First-principles data

* NaIn3Sb2Te2 (P-4m2): DFT-r2SCAN volume of the unit cell (Z = 1) 295.6 Å³, volume per atom 36.95 Å³
* K3CuO3 (P-1): DFT-r2SCAN volume of the unit cell (14 atoms) 237.6 Å³